Computed values

Task: estimate the r2SCAN result for SrAgScSe3 [Pnma].
Answer: average Bader volume of Ag 19.1 Å3, average Bader volume of Sr 19.4 Å3, average Bader volume of Sc 11.0 Å3 and average Bader volume of Se 32.1 Å3

Q: What does r2SCAN give for orthorhombic Li5Pd6Sn [No. 65]?
A: The average Bader volume of Li is 3.0 Å3, the average Bader volume of Pd is 22.4 Å3 and the average Bader volume of Sn is 16.6 Å3.

Task: estimate the r2SCAN+rVV10 result for monoclinic C11H11Br2N2Sb [No. 11].
Answer: average Bader volume of N 13.7 Å3, average Bader volume of H 6.2 Å3, average Bader volume of C 10.7 Å3, average Bader volume of Sb 22.7 Å3 and average Bader volume of Br 41.6 Å3

Q: What does r2SCAN give for MgCu [Pm-3m]?
A: The average Bader volume of Mg is 5.8 Å3 and the average Bader volume of Cu is 24.5 Å3.

Task: estimate the r2SCAN result for tetragonal Fe3Co4Ge [No. 123].
Answer: average Bader volume of Fe 10.7 Å3, average Bader volume of Co 11.6 Å3 and average Bader volume of Ge 13.7 Å3

Task: estimate the r2SCAN+rVV10 result for rhombohedral Ba4O3 [No. 166].
Answer: average Bader volume of Ba 31.4 Å3 and average Bader volume of O 16.7 Å3

Q: What does r2SCAN+U give for triclinic Rb2CoPu3O12 [No. 2]?
A: The average Bader volume of Rb is 27.5 Å3, the average Bader volume of Co is 8.0 Å3, the average Bader volume of Pu is 14.0 Å3 and the average Bader volume of O is 14.8 Å3.

Task: estimate the r2SCAN result for monoclinic Ba3Ca2Ag2 [No. 12].
Answer: average Bader volume of Ba 40.1 Å3, average Bader volume of Ca 32.0 Å3 and average Bader volume of Ag 53.6 Å3